DFT results

compound & space group & functional & result \\
\hline
hexagonal NbB2 & - & DFT-PBE & cell volume V (3 atoms) 27.81 Å³; volume per atom 9.271 Å³ \\
TiTa2NbO8 & C2/m, #12 & PET-OMat-S (machine-learned potential) & unit cell volume (Z = 2) 284.8 Å³ \\
Ba3Sr5Cu4Co4O24 & Cm, #8 & r2SCAN+U & conventional cell volume 941.6 Å³; number of atoms in the cell 80 \\
dehydroxylated pyrophyllite (Al2Si4O11) & - & rev-vdW-DF2 & cell volume V (Z = 1) 222.6 Å³ \\